According to PBE, CeNiAl (P-62m) has a cell volume of 167.7 Å³ and a number of atoms in the cell of 9. According to r²SCAN, Tl3V5O14 (P31m) has a cell volume (22 atoms) of 338.6 Å³. According to mBEEF, HfPd6Sn (P4/mmm) has a cell volume (Z = 1) of 124.7 Å³. At the PBEsol level, Pb3Se2S (Cmcm) shows a cell volume of 667.7 Å³ and a number of formula units Z of 4. At the PET-MAD-S 1.6 (machine-learned potential) level, CaTlSbI4Br2 (C2) shows a cell volume (18 atoms) of 774.3 Å³. According to r2SCAN+U, Ni2MoO6 (Pbcn) has a cell volume (Z = 4) of 363.2 Å³ and a volume per atom of 10.09 Å³. At the GFN1-xTB (tight binding) level, gallium nitride (GaN) (P-6m2) shows a cell volume of 23.42 Å³ and a number of atoms in the cell of 2. At the PBEsol level, Sr2La2MgIn3 (R3m) shows a cell volume (hexagonal axes) of 742.3 Å³ and a number of formula units Z of 3. According to r2SCAN+rVV10, Cs3Ag2PuBr9 (P-3m1) has a cell volume of 515.4 Å³ and a number of formula units Z of 1. At the optB88-vdW level, B2 LuMg shows a cell volume of 50.05 Å³ and a number of formula units Z of 1. At the PBEsol level, PrAuSn (P6_3mc) shows a cell volume of 144.5 Å³ and a number of formula units Z of 2. At the PBEsol level, cubic potassium cadmium fluoride shows a cell volume (Z = 1) of 85.01 Å³. At the r²SCAN level, ScPdPt (Cmcm) shows a cell volume of 204.4 Å³ and a number of formula units Z of 4. At the PET-OMAD-S (machine-learned potential) level, Hf3TaN (Pm-3m) shows a cell volume of 85.61 Å³ and a number of atoms in the cell of 5. According to PET-MAD-S 1.6 (machine-learned potential), PtRh2Cu (Cmmm) has a cell volume of 109.9 Å³ and a number of atoms in the cell of 8. According to r²SCAN, AgGe2Te3 (C2/c) has a cell volume (Z = 4) of 614.6 Å³ and a volume per atom of 25.61 Å³. At the PBEsol level, Fe2CoAl (P4/mmm) shows a cell volume of 45.31 Å³, a number of formula units Z of 1 and a volume per atom of 11.33 Å³. At the PBEsol level, Ta2CoAl3 (P6_3/mmc) shows a cell volume (12 atoms) of 172.6 Å³ and a volume per atom of 14.39 Å³. At the PBEsol level, KTaF6 (Fm-3m) shows a cell volume (Z = 4) of 749.7 Å³ and a volume per atom of 23.43 Å³. At the HSE06 level, Sc8TaSbS4 (Amm2) shows a cell volume (28 atoms) of 579.1 Å³ and a volume per atom of 20.68 Å³. According to rev-vdW-DF2, CuSnO2 (P4mm) has a cell volume (4 atoms) of 62.10 Å³ and a volume per atom of 15.52 Å³. According to r²SCAN, FeCo5 (Cmmm) has a cell volume of 133.3 Å³, a number of formula units Z of 2 and a volume per atom of 11.11 Å³. At the MACE-MPA-0 (machine-learned potential) level, Ta2VNi (P4/mmm) shows a cell volume (4 atoms) of 60.35 Å³. At the r²SCAN level, A15 V3Pb shows a cell volume (Z = 2) of 124.3 Å³ and a volume per atom of 15.54 Å³. According to PBEsol, Hf7TiC2N2 (Pmm2) has a cell volume of 181.4 Å³ and a number of atoms in the cell of 12. At the r²SCAN level, SrIrPdO6 (P312) shows a cell volume of 126.5 Å³ and a number of atoms in the cell of 9. According to PBEsol, Ti8Ni2AgPd (I4/mmm) has a cell volume (Z = 2) of 363.0 Å³. According to r²SCAN, Hf2Ti2N3 (Imm2) has a cell volume of 169.5 Å³ and a number of atoms in the cell of 14. At the r2SCAN+rVV10 level, K5ZnO2Te (P4/mmm) shows a cell volume (Z = 1) of 261.5 Å³ and a volume per atom of 29.06 Å³. At the MACE-MPA-0 (machine-learned potential) level, MnAl4 (I4/m) shows a cell volume of 140.0 Å³ and a number of formula units Z of 2. According to PBE, Cs2Pa6As9 (P-31m) has a cell volume of 541.1 Å³ and a number of atoms in the cell of 17. At the PBEsol level, luzonite AlGa3As4 shows a cell volume of 182.0 Å³ and a number of formula units Z of 1.